First-principles data

[r2SCAN+rVV10] As1 B1 O3 Se1 (P3_1): cell volume = 313.9 Å³, number of formula units Z = 3
[HSE06] Au1 Cr2 Se4 (Fd-3m): unit cell volume (Z = 8) = 1206 Å³
[HSE06] As4 In2 Sn1 Zn1 (I-42m): unit-cell volume = 429.4 Å³, number of atoms in the cell = 16
[PET-OMat-S (machine-learned potential)] Fe3C (iron carbide) (Pnma): volume of the unit cell (Z = 4) = 150.9 Å³